{"formula": "SnP3O9", "sg": "P312", "xc": "DFT-r2SCAN", "remark": "signs depend on the cell's orientation", "second-harmonic coefficient (d22) [pm/V]": 0.19}
{"formula": "lanthanum calcium oxoborate", "sg": "Cm", "xc": "DFT-r2SCAN", "remark": "signs depend on the cell's orientation", "second-harmonic coefficient (d12) [pm/V]": 1.68, "second-harmonic coefficient (d32) [pm/V]": 1.16, "second-harmonic coefficient (d13) [pm/V]": -1.07, "second-harmonic coefficient (d33) [pm/V]": -0.77, "second-harmonic coefficient (d31) [pm/V]": -0.37, "second-harmonic coefficient (d11) [pm/V]": -0.04}
{"formula": "Ca4P2Te", "sg": "I-42d", "xc": "DFT-r2SCAN", "remark": "signs depend on the cell's orientation", "second-harmonic coefficient (d14) [pm/V]": 5.06}
{"formula": "Cu2MgSiTe4", "sg": "I-42m", "xc": "DFT-r2SCAN", "remark": "signs depend on the cell's orientation", "second-harmonic coefficient (d14) [pm/V]": -109}
{"formula": "Ca2TaWN5", "sg": "Cmc21", "xc": "DFT-r2SCAN", "remark": "signs depend on the cell's orientation", "second-harmonic coefficient (d31) [pm/V]": -18.6, "second-harmonic coefficient (d33) [pm/V]": 9.16, "second-harmonic coefficient (d32) [pm/V]": -1.37}
{"formula": "LiNbO2", "sg": "R3m", "xc": "DFT-r2SCAN", "remark": "signs depend on the cell's orientation", "second-harmonic coefficient (d22) [pm/V]": -67.2, "second-harmonic coefficient (d33) [pm/V]": 2.38, "second-harmonic coefficient (d31) [pm/V]": 0.32}
{"formula": "Cd4Be3Si3O12Te", "sg": "P-43n", "xc": "DFT-r2SCAN", "remark": "signs depend on the cell's orientation", "second-harmonic coefficient (d14) [pm/V]": -0.63}
{"formula": "Mg4TeSe2S", "sg": "P-4m2", "xc": "DFT-r2SCAN", "remark": "signs depend on the cell's orientation", "second-harmonic coefficient (d31) [pm/V]": 3.89}
{"formula": "trisodium trithioarsenite", "sg": "P213", "xc": "DFT-r2SCAN", "remark": "signs depend on the cell's orientation", "second-harmonic coefficient (d14) [pm/V]": 0.42}
{"formula": "Ba4BiPO", "sg": "I4mm", "xc": "DFT-r2SCAN", "remark": "signs depend on the cell's orientation", "second-harmonic coefficient (d33) [pm/V]": 38.8, "second-harmonic coefficient (d31) [pm/V]": -14.5}
{"formula": "ordered W0.75Mo0.25Se2", "sg": "P-6m2", "xc": "DFT-r2SCAN", "remark": "signs depend on the cell's orientation", "second-harmonic coefficient (d22) [pm/V]": 5.94}
{"formula": "NaI3O8", "sg": "P-4", "xc": "DFT-r2SCAN", "remark": "signs depend on the cell's orientation", "second-harmonic coefficient (d14) [pm/V]": 5.74, "second-harmonic coefficient (d31) [pm/V]": 3.59}
{"formula": "CdAl4P4Se", "sg": "R3m", "xc": "DFT-r2SCAN", "remark": "signs depend on the cell's orientation", "second-harmonic coefficient (d33) [pm/V]": 25.4, "second-harmonic coefficient (d22) [pm/V]": -14.8, "second-harmonic coefficient (d31) [pm/V]": -11.0}
{"formula": "ordered Mg0.5Cd0.5S", "sg": "I-42d", "xc": "DFT-r2SCAN", "remark": "signs depend on the cell's orientation", "second-harmonic coefficient (d14) [pm/V]": 6.65}
{"formula": "AgGaTeSe", "sg": "Cc", "xc": "DFT-r2SCAN", "remark": "signs depend on the cell's orientation", "second-harmonic coefficient (d32) [pm/V]": 103, "second-harmonic coefficient (d31) [pm/V]": -97.9, "second-harmonic coefficient (d13) [pm/V]": -32.3, "second-harmonic coefficient (d12) [pm/V]": -14.0, "second-harmonic coefficient (d11) [pm/V]": -12.5, "second-harmonic coefficient (d33) [pm/V]": 2.88}
{"formula": "BaBS3", "sg": "P1", "xc": "DFT-r2SCAN", "remark": "signs depend on the cell's orientation", "second-harmonic coefficient (d22) [pm/V]": -8.80, "second-harmonic coefficient (d16) [pm/V]": 3.64, "second-harmonic coefficient (d32) [pm/V]": -3.61, "second-harmonic coefficient (d12) [pm/V]": -3.54, "second-harmonic coefficient (d31) [pm/V]": 3.12, "second-harmonic coefficient (d23) [pm/V]": 2.78}